## Ti₅Si₂Sb₂ in Cmce
DFT-r2SCAN results
rigidity modulus: 52.9 GPa
Young's modulus: 139 GPa
Poisson ratio (ν): 0.31
density: 5.69 g/cm^3
bulk modulus: 122 GPa
A^U: 1.4

## U₃O₈ in Ama2
r2SCAN+U results
rigidity modulus: 51.3 GPa
Young's modulus: 139 GPa
Poisson ratio (ν): 0.35
density: 8.32 g/cm^3
bulk modulus: 153 GPa
A^U: 4.9
lab value: U3O8 (Amm2): Young's modulus = 172.2 GPa (293 K); U3O8 (pitchblende): density = 8300 kg/m³ (298 K)

## Sc₄PdAgZn₂ in R3̄m
DFT-r2SCAN results
rigidity modulus: 41.3 GPa
Young's modulus: 108 GPa
Poisson ratio (ν): 0.31
density: 5.82 g/cm^3
bulk modulus: 92.4 GPa
A^U: 0.71

## Mg₂Rh₄InGe in P4/mmm
DFT-r2SCAN results
rigidity modulus: 86.9 GPa
Young's modulus: 222 GPa
Poisson ratio (ν): 0.28
density: 9.15 g/cm^3
bulk modulus: 168 GPa
A^U: 0.05

## TiCoIr₆ in P4/mmm
DFT-r2SCAN results
rigidity modulus: 178 GPa
Young's modulus: 450 GPa
Poisson ratio (ν): 0.27
density: 18.8 g/cm^3
bulk modulus: 319 GPa
A^U: 0.60

## ZnBe3Te4 in I-42m
DFT-r2SCAN results
rigidity modulus: 37 GPa
Young's modulus: 91 GPa

## Fe3Ge2 in R-3m
DFT-r2SCAN results
rigidity modulus: 66.1 GPa
Young's modulus: 168 GPa
Poisson ratio (ν): 0.27
density: 7.53 g/cm^3
bulk modulus: 123 GPa
A^U: 1.0

## CoTi₂S₄ in C2/m
DFT-r2SCAN results
rigidity modulus: 60 GPa
Young's modulus: 146 GPa

## AsP in C2/m
r2SCAN+rVV10 results
rigidity modulus: 22.4 GPa
Young's modulus: 52.9 GPa
Poisson ratio (ν): 0.18
density: 3.74 g/cm^3
bulk modulus: 10.9 GPa
A^U: 11

## HoSF in P4/nmm
DFT-r2SCAN results
rigidity modulus: 65.0 GPa
Young's modulus: 165 GPa
Poisson ratio (ν): 0.27
density: 7.56 g/cm^3
bulk modulus: 120 GPa
A^U: 0.13
lab value: density = 7.46 g/cm³ (tetragonal PbFCl type, X-ray density)

## HfZr₂NiRh₂In₃ in Amm2
DFT-r2SCAN results
rigidity modulus: 60.0 GPa
Young's modulus: 158 GPa
Poisson ratio (ν): 0.32
density: 9.80 g/cm^3
bulk modulus: 145 GPa
A^U: 0.43

## AcCdGa₃ in I4̄m2
DFT-r2SCAN results
rigidity modulus: 38 GPa
Young's modulus: 96 GPa

## BaMgAg₂Zn₂ in P3̄m1
DFT-r2SCAN results
rigidity modulus: 19.3 GPa
Young's modulus: 51.2 GPa
Poisson ratio (ν): 0.33
density: 6.05 g/cm^3
bulk modulus: 48.4 GPa
A^U: 1.2

## LiCrGeO₄ in P4₁22
DFT-r2SCAN results
rigidity modulus: 87 GPa
Young's modulus: 218 GPa

## YCr₂B₆ in Immm
DFT-r2SCAN results
rigidity modulus: 186 GPa
Young's modulus: 428 GPa
Poisson ratio (ν): 0.15
density: 5.17 g/cm^3
bulk modulus: 203 GPa
A^U: 0.24

## FeCoPd6 in P4/mmm
DFT-r2SCAN results
rigidity modulus: 63.4 GPa
Young's modulus: 170 GPa
Poisson ratio (ν): 0.34
density: 10.9 g/cm^3
bulk modulus: 182 GPa
A^U: 1.0

## Ti₄SnO₁₀ in P1̄
DFT-r2SCAN results
rigidity modulus: 103 GPa
Young's modulus: 264 GPa
Poisson ratio (ν): 0.28
density: 4.83 g/cm^3
bulk modulus: 191 GPa
A^U: 1.1

## Hf2NbAl in P4/mmm
DFT-r2SCAN results
rigidity modulus: 46.5 GPa
Young's modulus: 124 GPa
Poisson ratio (ν): 0.33
density: 10.2 g/cm^3
bulk modulus: 120 GPa
A^U: 2.8

## Ca₂CuGe₂Si in Fmmm
DFT-r2SCAN results
rigidity modulus: 50.4 GPa
Young's modulus: 121 GPa
Poisson ratio (ν): 0.20
density: 4.18 g/cm^3
bulk modulus: 62.7 GPa
A^U: 0.75

## cubic perovskite SrCoO3 in Pm-3m
DFT-r2SCAN results
rigidity modulus: 76 GPa
Young's modulus: 196 GPa

## Li₆Ni₃In₅GaO₁₅ in C2/c
DFT-r2SCAN results
rigidity modulus: 78 GPa
Young's modulus: 197 GPa

## CoO₂ in C2/m
r2SCAN+U results
rigidity modulus: 50 GPa
Young's modulus: 133 GPa

## barberiite (NH₄BF₄)
r2SCAN+rVV10 results
rigidity modulus: 10.3 GPa
Young's modulus: 27.2 GPa
Poisson ratio (ν): 0.32
density: 2.06 g/cm^3
bulk modulus: 25.1 GPa
A^U: 1.6
lab value: density = 1.871 g/cm³ (orthorhombic, 288 K), bulk modulus = 15.7 GPa

## ordered In₀.₅Ga₀.₅Sb in C2/m
r2SCAN+rVV10 results
rigidity modulus: 23 GPa
Young's modulus: 59 GPa